With PET-OMAD-S (machine-learned potential), we obtain for rhombohedral sodium yttrium sulfide (NaYS2) (space group R-3m, No. 166) an orientation-averaged linear thermal expansion coefficient α_L(300 K) of 24.24 ppm/K, an average Grüneisen parameter at room temperature of 2.002, a molar heat capacity at constant pressure and 300 K of 97.08 J/(mol K) and a S_298.15 of 123.28 J/(mol K).

Calculations on SrRh2P2 (space group I4/mmm) with PET-OMAD-S (machine-learned potential) yield a lowest optical-branch frequency at the BZ center (negative for an imaginary mode) of 93.44 cm-1, an orientation-averaged linear thermal expansion coefficient α_L(300 K) of 12.16 ppm/K, an average Grüneisen parameter at room temperature of 1.270, a molar heat capacity at constant pressure and 300 K of 115.90 J/(mol K) and a S_298.15 of 160.60 J/(mol K).

Calculations on cubic BaLa12Ru4 (space group Im-3, No. 204) with a learned potential, quasi-harmonic to first order, at constant pressure, on a structure that the potential relaxed and DFT didn't yield a constant-pressure heat capacity at room temperature from a machine-learning potential of 420 J/(mol K).

With PET-OMat, harmonic (on a structure that the potential relaxed and DFT didn't), we obtain for rhombohedral chromium sesquioxide (Cr2O3) (space group R-3, No. 148) a MLIP ratio of the top to the bottom of the first phonon gap (1 if gapless) of 1.01, a zero-point energy from a machine-learned potential of 73.0 meV atom⁻¹, a S_vib (298 K, MLIP) of 75.5 J/(mol K) and a harmonic vibrational heat capacity at T = 298 K using a machine-learning force field (MLFF) of 92.0 J/(mol K). Experiment gives Cr2O3 (R-3c) a heat capacity of 114 J/(mol K) (273 to 373 K, mean over 0-100 C). Experiment gives Cr2O3 (trigonal, R-3c) a standard entropy of 81 J/(mol K).

Calculations on rock-salt ScSb (space group Fm-3m) with DFT-PBEsol yield an orientation-averaged linear thermal expansion coefficient α_L(300 K) of 11.03 ppm/K, an average Grüneisen parameter at room temperature of 1.475, a molar heat capacity at constant pressure and 300 K of 48.38 J/(mol K) and a S_298.15 of 71.28 J/(mol K).

Calculations on wurtzite cadmium(II) telluride (CdTe) with DFT-PBEsol yield a lowest optical-branch frequency at the BZ center (negative for an imaginary mode) of 27.06 cm-1, an orientation-averaged linear thermal expansion coefficient α_L(300 K) of 4.720 ppm/K, a CTE perpendicular to c at room temperature of 4.711 ppm/K, an α_c at room temperature of 4.737 ppm/K, an average Grüneisen parameter at room temperature of 0.496 and a molar heat capacity at constant pressure and 300 K of 48.80 J/(mol K). In experiments on CdTe (F-43m), the linear thermal expansion coefficient is 5 10⁻⁶/K (300 K), the linear thermal expansion coefficient is 4.9 10⁻⁶/K (300 K) and the Grüneisen parameter is -0.85 (limit T to 0 K, from thermal data). In experiments on CdTe (cubic, F-43m), the heat capacity is 50.4 J/(mol K). In experiments on CdTe (zincblende, F-43m), the linear thermal expansion coefficient is 4.9 10⁻⁶/K (average).

Calculations on CsCuCdTe2 (space group I-4m2) (element: Cu) with r2SCAN+rVV10, harmonic yield a r2SCAN ratio of the top to the bottom of the first phonon gap (1 if gapless) of 1.27, a zero-point energy (r2SCAN) of 14.5 meV atom⁻¹, a r²SCAN-calculated S_vib at 298 K of 269.5 J/(mol K), a mean vibration frequency of copper atoms with the r²SCAN meta-GGA of 51 cm-1 and an average Cu force constant (r2SCAN+vdW) of 11 N/m.

Calculations on rhombohedral RbNbBr3Cl3 (space group R3, No. 146) (element: Rb) with PBEsol, harmonic yield a top-to-bottom frequency ratio of the lowest-lying gap in the PBEsol phonon spectrum (1 when there is no gap) of 1.48, a harmonic ZPVE at the GGA-PBEsol level of 23.1 meV atom⁻¹, a PBEsol vibrational entropy S_vib at 298 K of 376.0 J/(mol K), a constant-volume heat capacity at 298 K (PBEsol, harmonic approximation) of 190.4 J/(mol K) and an average Rb vibrational frequency (PBEsol) of 40 cm-1.